| Crystal | Symmetry | System | Method | Remark | Result |
|---|---|---|---|---|---|
| NaNCO | Cmcm | at the lattice parameters of AgNCO | evGW0+BSE | - | binding energy E<sub>bind</sub> of the lowest momentum-direct exciton 3.461 eV; excitation energy of the lowest-lying bright excitonic state 8.103 eV; refractive index n at 589 nm with electron-hole interaction 1.516 |
| NbNiAs (niobium nickel arsenide) | Pnma | free holes | HSE06+SOC | - | thermopower at 300 K for a doping level of 1e+18 cm⁻³ 12 μV/K; thermopower at 300 K for a doping level of 1e+19 cm⁻³ 13 μV/K; thermopower at 300 K for a doping level of 1e+20 cm⁻³ 18 μV/K; thermopower at 300 K for a doping level of 1e+21 cm⁻³ 35 μV/K |
| CaTlSbBr<sub>2</sub>Cl<sub>4</sub> | C2 | - | r²SCAN | without LO-TO splitting | ω<sub>max</sub>(Γ) 240 1/cm |
| CaMg<sub>2</sub>WN<sub>4</sub> (calcium magnesium tungsten nitride) | Pmn2<sub>1</sub> | at 600 kelvin | r²SCAN | - | phonon frequency below which 50% of the heat is carried for a grain size of 100 nm 85 1/cm; phonon frequency below which 90% of the heat is carried for a grain size of 100 nm 249 1/cm |
| intermetallic Ba<sub>2</sub>In<sub>3</sub>Ga | Cm | - | r²SCAN | - | N(E<sub>F</sub>) 0.18 per eV per atom |
| intermetallic Pt<sub>3</sub>Ag<sub>5</sub> (110) | P4/mmm | 5.9 Å thin film | BLYP | - | vacuum work function 4.33 eV |
| LaSn<sub>3</sub>S<sub>6</sub> (lanthanum tin sulfide) | P2<sub>1</sub>/m | (001) surface plane, Sn-terminated, with S beneath | r2SCAN+rVV10 | - | vacuum work function 5.13 eV |
| Rb<sub>2</sub>PtI<sub>4</sub> (rubidium platinum iodide) | I4/mmm | - | r2SCAN+rVV10 | - | formation energy relative to the convex hull 46 meV/atom; atomization energy per atom 2.97 eV per atom; density 4.72 g/cc; formation energy per atom including spin-orbit coupling -0.997 eV per atom |